crystal & symmetry & system & functional & surface electron affinity [eV] \\
\hline
ordered CuGa0.5Al0.5Te2(1 0 1) & I-4 & outermost layer Te, subsurface Al, from the bulk band edges & DFT-HSE06 & 3.71 \\